Calculations on Tl2PdHgCl6 [C2/m] with DFT-r2SCAN (remark: doubtful) yield a m_h* (harmonic average over directions) of 2.047 m_0.
With DFT-r2SCAN, we obtain for MgZn₄S₃Te₂ [Imm2, No. 44] a m_h* (harmonic average over directions) of 0.607 m_0.